First-principles data

Within r2SCAN, YAu6Zn6 (Immm) is found to have an energy above hull (E_hull) of 9 meV atom⁻¹, a cohesive energy of 2.98 eV/atom, a density of states at the Fermi energy of 0.30 per eV per atom, a bare Sommerfeld coefficient of 9.2 mJ/(mol K²), a ρ of 12.75 g/cm^3 and a SOC-corrected formation energy of -0.407 eV/atom.